Q: What does r2SCAN with HSE06 band edges give for PdZn on SiGe(110) (remark: this method failed its lab check)?
A: The electron barrier is 0.69 eV and the hole barrier is 0.34 eV.

Q: What does r2SCAN+U give for F5 In1 Mn1 (space group Immm)?
A: The mean Bader charge (Mn) is 1.68 e, the mean Bader charge (In) is 2.24 e and the mean Bader charge (F) is -0.78 e.

Q: What does r2SCAN+rVV10 with HSE06 band edges give for the cubic ScPt(110)/orthorhombic Ca3Ti2O7(100) contact (remark: this method failed a lab check: a barrier's change between two metals on one substrate)?
A: The electron barrier is 0.250 eV and the hole barrier is 3.78 eV.

Q: What does G0W0@HSE06 with spin-orbit coupling give for chalcopyrite-type zinc tin antimonide (start: HSE06)?
A: The margin of the class by G0W0 is 0.39 eV and the inversion energy by G0W0 (negative if inverted) is 0.39 eV.

Task: estimate the r²SCAN result for As2 Li8 Se1 (space group Immm).
Answer: mean Bader charge (Li) 0.86 e, mean Bader charge (As) -2.53 e and mean Bader charge (Se) -1.84 e

Task: estimate the PBEsol result for the (100) surface of SrLaCo (space group Cmcm) (5.9 Å film).
Answer: calculated band gap 0.00 eV

In the lab, GeS2 (orthorhombic, Fdd2) shows a density of 3.01 g/cm³.
Q: What does optB86b-vdW give for germanium disulfide (GeS2) (space group P42/nmc)?
A: The density is 3.40 g/cm³ and the energy above competing phases is 22 meV/atom.

Task: estimate the r²SCAN result for Ce2 N6 Ta1 W1 (space group P21/c).
Answer: states at the Fermi level 0.37 per eV per atom

Q: What does r2SCAN + spin-orbit coupling give for Fe1 Pt1 Sb2 Ti2 (space group I-42d) (remark: The undoped crystal's own electrons and holes change the coefficient by 10 μV/K or more up to 10¹⁹ per cm³ at 900 K, and the second set's often at heavier doping and lower temperature too. Those values hang on the gap, and on giving electrons and holes the same relaxation time. HSE06 gives these bands a gap of 1.55 eV)?
A: The undoped Seebeck coefficient with scattering by density of states (600 K) is -609 μV/K and the undoped Seebeck coefficient with scattering by density of states (900 K) is -347 μV/K.

Experimentally, CsHf2(PO4)3 (R-3c) has a density of 4.93 g/cm³ (single crystal, X-ray density, X-ray diffraction).
Q: What does r²SCAN give for CsHf2(PO4)3 (space group R-3c)?
A: The energy above hull is 0.0 meV/atom, the cohesive energy is 6.20 eV/atom, the density is 4.86 g/cm³ and the formation energy with spin-orbit coupling is -2.996 eV/atom.

Q: What does r2SCAN with hybrid band edges give for an Al0.6Nb0.4O1.9 gate dielectric on GaN (remark: a learned potential made the glass; this method failed a lab check: barrier for electrons)?
A: The electron barrier is 1.515 eV.

Q: What does r2SCAN+rVV10 give for Cs2PdBrCl3 (space group Amm2)?
A: The mean Bader charge (Cs) is 0.86 e, the mean Bader charge (Pd) is 0.59 e, the mean Bader charge (Br) is -0.51 e and the mean Bader charge (Cl) is -0.60 e.